When tetragonal Ir2MoO7 (P42/mmc, no. 131) is calculated with r²SCAN+rVV10, the unit cell volume is 250.6 Å³ and the number of atoms in the cell is 20.